Simulation summary

* Cm2GeMoO8 [I-4]: r2SCAN meta-GGA m_e* (∥ ab) 2.7 m₀, electron mass parallel to the c-axis 35 m₀
* Ba3Pt3Al2ZnIn3 [Cm]: HSE06 hybrid DFT V/N 27 Å³/atom
* Gd4Al4O11 [Pm]: r2SCAN+rVV10 maximum local magnetic moment 6.88 μB, μ_0M 0.00 T, energetic preference for ferromagnetism over the lowest-lying alternative ordering -3 meV per magnetic atom
* C5HN7 [P21/c]: r2SCAN+rVV10 EFG V_zz (H) 2.71 ×10²¹ V/m², EFG asymmetry parameter η at the H site 0.17, magnitude of C_Q(H) 0.187 MHz, highest NQR transition frequency for H 0.148 MHz
* BaIn2O4 [R-3m]: DFT-LDA (remark: doubtful) m_h* (harmonic average over directions) 2.573 m₀
* FeGa2 [Fddd]: RPA@r2SCAN formation energy from the elements -0.1 eV atom⁻¹
* La2MgSn2 [P4/mbm]: r2SCAN meta-GGA shortest Sn–Sn bond length 2.88 angstrom, nearest-neighbour Mg–Sn distance 3.14 angstrom, nearest-neighbour La–Sn distance 3.26 angstrom
* CoPdZnO4 [Imma]: r2SCAN meta-GGA computed bandgap 0.0 eV
* BiVO4 [Pbcn], (011) slab, terminated by BiO (out of BiVO2) over O, VO (out of BiVO2) and O, from the bulk band edges: r2SCAN meta-GGA surface electron affinity (EA) 4.0 eV
* double perovskite LiSm2OsO6: r2SCAN meta-GGA Weiss constant θ without 4f-electron moments -116 K
* ScPaV2O8 [I-4]: r2SCAN meta-GGA E_above_hull 64 meV atom⁻¹, cohesion energy 6.74 eV atom⁻¹, D_calc 6.25 g/cm3, spin-orbit-corrected formation energy per atom -3.214 eV atom⁻¹
* Ti3N [P6322]: r2SCAN meta-GGA modulus of rigidity 76.6 GPa, modulus of elasticity in tension 200 GPa, Poisson ratio 0.30, D_calc 4.75 g/cm3, bulk modulus B 169 GPa, A_U 0.22
* BaNiCu2 [R-3m]: r2SCAN meta-GGA V/N 21 Å³/atom
* SrMgAgSi2 [I-4m2]: PET-OMat-S (machine-learned potential) V/N 21 Å³/atom
* Ca2La2Zn3 [R-3m]: r2SCAN meta-GGA Fermi-level density of states 0.56 per eV per atom
* a-B26N38Si36 (2.853 g/cm3): r2SCAN+rVV10 (remark: a learned potential made the glass) modulus of elasticity in tension 220.006 GPa, mean bond length 1.789 angstrom, energy of formation -0.539 eV atom⁻¹, P 7.387 GPa
* InAl5As3Sb3 [P3m1]: PET-OMAD-S (machine-learned potential) lowest zone-center optical phonon frequency (negative if imaginary) 31.75 cm^-1, average lattice thermal conductivity at 300 K 17.61 W/(m K), lattice thermal conductivity perpendicular to the c axis at 300 K 20.31 W/(m K), lattice thermal conductivity κ_L along c at 300 K 12.21 W/(m K), isotropic average of the lattice thermal conductivity tensor at 300 K in the absence of isotopic disorder 17.77 W/(m K)
* SOCl2 [P21/m], at 1 GPa: r2SCAN+D3(BJ) lowest zone-center optical phonon frequency (negative if imaginary) 50.76 cm^-1
* C6H13O3P [P21/m]: r2SCAN+rVV10 elastic stiffness constant C44 6.0 GPa, elastic stiffness constant C55 9.9 GPa, elastic stiffness constant C66 6.9 GPa, elastic stiffness constant C15 -0.5 GPa, elastic stiffness constant C25 2.1 GPa, elastic stiffness constant C35 -2.8 GPa
* Ca3Cu2Si4O14 [C2/c]: r2SCAN meta-GGA m_e* at 4° from c 5.8 m₀, electron effective mass along b 31 m₀, electron effective mass at 4° from the normal to the bc plane 41 m₀
* Y4Ru3In [P4/mmm]: r2SCAN meta-GGA nearest-neighbour Y–Ru distance 2.95 angstrom, nearest-neighbour Y–In distance 3.09 angstrom
* Nd2Fe2O3Se2 [I4/mmm], at 300 K: r2SCAN meta-GGA κ-weighted median phonon group velocity for transport along the most conductive direction 1.9 km s⁻¹, median τ_ph (heat carriers, highest-κ direction) 4.0 ps
* In4S3 [Pnnm], temperature: 900, bands: hse06, carriers: holes, doping: 19: strained cells' levels (r2SCAN, without spin-orbit coupling) hole deformation potential 2.6 eV
* scheelite-type CaWO4: r2SCAN meta-GGA electron Fröhlich coupling constant 5.31, polaron binding energy E_pol (electron) 340 meV, hole Fröhlich coupling constant 4.91, polaron binding energy E_p (holes) 313 meV, mean LO phonon frequency ω_LO 59 meV
* Rb2S [Fm-3m], on the lattice of K2S: DD-RSH-CAM computed bandgap 4.5 eV
* HfZrSe3Te [P3m1], -2.25% uniaxial strain along [1-100]: r2SCAN+D3(BJ) V/N 26 Å³/atom
* PbO [Pmn21]: r2SCAN+rVV10 vibrational free energy at 50 K 37 meV atom⁻¹, vibrational free energy at 100 K 31 meV atom⁻¹, vibrational free energy at 200 K 10 meV atom⁻¹, vibrational free energy at 298 K -22 meV atom⁻¹, vibrational free energy at 600 K -159 meV atom⁻¹, vibrational free energy at 1000 K -399 meV atom⁻¹
* K2NiCl6 [Fm-3m]: HSE06 hybrid DFT computed lowest direct bandgap 1.54 eV, computed E_g^SOC 1.49 eV
* NiRh3 [I4/mmm]: r2SCAN meta-GGA nearest-neighbour Ni–Rh distance 2.64 angstrom, shortest Rh–Rh bond length 2.64 angstrom
* FeSO3 [Pnma]: r2SCAN+U and HSE06 highest LO frequency of the IR-active modes 989 cm^-1
* SrPt3In2 [P6/mmm], on the lattice of SrPt3Al2: r2SCAN meta-GGA (remark: without LO-TO splitting) highest Γ-point phonon frequency 314 cm^-1
* ScTaSi2O8 [I-4m2], at 300 K: r2SCAN meta-GGA median mean free path of heat carriers 54 nm, median velocity of the phonons responsible for heat conduction 4.0 km s⁻¹, τ_median of heat-conducting phonons 12 ps